formula; space group; method; result; measured
strontium nitride; C2/m; r2SCAN; "electron mass parallel to the a-axis 0.25 m₀; effective electron mass in the b direction 0.28 m₀; out-of-plane (⊥ ab) electron effective mass m* 0.30 m₀"; -
strontium selenide; P6₃/mmc; r2SCAN+rVV10; "me* (∥ ab) 0.41 m₀; c-axis electron effective mass 0.60 m₀"; -
Sr₂H₃F; Pmc2₁; r2SCAN; "c-axis electron effective mass 0.63 m₀; effective electron mass in the b direction 2.0 m₀; electron mass parallel to the a-axis 2.7 m₀"; -
Na4CaP2; R-3m; r2SCAN; "me* (∥ ab) 0.21 m₀; c-axis electron effective mass 0.16 m₀"; -
BeKAsO₄; I-4; r2SCAN; "me* (∥ ab) 0.58 m₀; c-axis electron effective mass 0.54 m₀"; -
WZ aluminum arsenide; -; r2SCAN; "me* (∥ ab) 0.33 m₀; c-axis electron effective mass 0.29 m₀"; AlAs (F-43m): electron mass 0.71 m_e (density-of-states, X minimum), electron mass 0.35 m_e (density-of-states, approximate)
AgRbCsCl₃; P2₁/m; r2SCAN+rVV10; "effective electron mass in the b direction 0.50 m₀; c-axis electron effective mass 0.73 m₀; electron effective mass perpendicular to the bc plane 1.6 m₀"; -
C₁₄H₁₆O₅; P-1; r2SCAN+rVV10; "me* at 6° from the (100) plane normal 13 m₀; conduction-band effective mass at 7° to the b direction 35 m₀"; -
CuMnGaS4; P4122; r2SCAN; "me* (∥ ab) 4.9 m₀; c-axis electron effective mass 1.3 m₀"; -
C₇H₇NO₃; P-1; r2SCAN+rVV10; "effective mass of electrons at an angle of 23° to [101] 2.0 m₀; effective mass of electrons at an angle of 6° to [10−1] 4.6 m₀; conduction-band effective mass at 12° to the b direction 15 m₀"; -
TcAgRbCl₆; P-31c; r2SCAN+rVV10; "me* (∥ ab) 7.3 m₀; c-axis electron effective mass 40 m₀"; -
PdSBrCl; P-1; r2SCAN+rVV10; "effective mass of electrons at an angle of 13° to [1−10] 0.55 m₀; electron effective mass in a direction tilted 6 degrees from the c axis 1.6 m₀; effective mass of electrons at an angle of 26° to the crystallographic a axis 8.6 m₀"; -
AlBe₂RbF₈; R-3m; r2SCAN; "me* (∥ ab) 0.65 m₀; c-axis electron effective mass 0.58 m₀"; -
MnAs₂S₄; C2/m; r2SCAN+rVV10; "effective electron mass in the b direction 0.17 m₀; effective mass of electrons at an angle of 7° to the crystallographic a axis 1.8 m₀; electron effective mass at 7° from c* 12 m₀"; -
Fr2SiB4O9; C2; r2SCAN; "electron effective mass in a direction tilted 13 degrees from the c axis 0.46 m₀; effective electron mass in the b direction 0.50 m₀; me* at 13° from the (100) plane normal 0.53 m₀"; -
KCrP2Se4S3; C2; r2SCAN+rVV10; "effective electron mass in the b direction 1.7 m₀; electron effective mass at 16° from c* 14 m₀; effective mass of electrons at an angle of 16° to the crystallographic a axis 18 m₀"; -